First-principles data

r²SCAN with HSE06 band edges predicts that O vacancy in LaLuO3 (space group Pnma) (site 4c at 0.45 0.25 0.62) (remark: further charges may be stable) has a transition level ε(+2/+1) measured from the VBM of 3.08 eV, a transition level ε(+2/+1) measured down from the CBM of 3.28 eV, a transition level ε(+1/0) measured from the VBM of 4.10 eV, a transition level ε(+1/0) measured down from the CBM of 2.27 eV, a transition level ε(0/-2) measured from the VBM of 5.39 eV and a transition level ε(0/-2) measured down from the CBM of 0.97 eV.

HSE06 predicts that the point defect V_{Ta} in Ta3LiO8 (space group C2/c) (8f site, fractional coordinates 0.24, 0.09, 0.75) has a transition level ε(-2/-5) measured from the VBM of 2.56 eV and a transition level ε(-2/-5) measured down from the CBM of 2.42 eV.

HSE06 predicts that the point defect Fe_{Sn} in SnCu2BaS4 (space group P3121) has a transition level ε(0/-1) measured from the VBM of 0.25 eV, a transition level ε(0/-1) measured down from the CBM of 1.36 eV, a transition level ε(-1/-2) measured from the VBM of 1.56 eV and a transition level ε(-1/-2) measured down from the CBM of 0.04 eV.

PBE0 predicts that the Sb_{Ge}–H_{i} center in rutile GeO2 (remark: at or just beyond a band edge in HSE06) has a transition level ε(+2/0) measured from the VBM of 4.14 eV and a transition level ε(+2/0) measured down from the CBM of 0.32 eV.

r²SCAN with HSE06 band edges predicts that the point defect C_{N} in Zr2ON2 (space group P1) (1a site at (0.98, 1.0, 0.74)) has a transition level ε(+3/+2) measured from the VBM of 1.12 eV and a transition level ε(+3/+2) measured down from the CBM of 1.53 eV.

HSE06 predicts that the point defect Bi_{i} in In3BiS4 (space group Cc) (remark: further charges may be stable) has a transition level ε(+3/+2) measured from the VBM of 0.41 eV, a transition level ε(+3/+2) measured down from the CBM of 0.79 eV, a transition level ε(+2/+1) measured from the VBM of 0.47 eV, a transition level ε(+2/+1) measured down from the CBM of 0.73 eV, a transition level ε(+1/0) measured from the VBM of 1.19 eV and a transition level ε(+1/0) measured down from the CBM of 0.01 eV.

HSE06 gives the point defect In_{Cd} in Ta2CdBa3O9 (space group P-3m1) (remark: further charges may be stable) a transition level ε(+1/-1) measured from the VBM of 4.93 eV and a transition level ε(+1/-1) measured down from the CBM of 0.16 eV.

r²SCAN+rVV10 with HSE06 band edges predicts that the point defect Nb_{W} in WOF4 (space group I4) (remark: further charges may be stable) has a transition level ε(0/-1) measured from the VBM of 2.53 eV and a transition level ε(0/-1) measured down from the CBM of 3.75 eV.